Calculated properties

non-crystalline Sb47Se29Te24 by r2SCAN+rVV10 (remark: a learned potential made the glass; this method failed its lab check; its conductivities tend to be low) → Allen-Feldman thermal conductivity (100 K) 0.151 W/(m K), Allen-Feldman thermal conductivity (150 K) 0.159 W/(m K), Allen-Feldman thermal conductivity (200 K) 0.162 W/(m K), Allen-Feldman thermal conductivity (250 K) 0.163 W/(m K), Allen-Feldman thermal conductivity (400 K) 0.165 W/(m K), Allen-Feldman thermal conductivity (500 K) 0.165 W/(m K)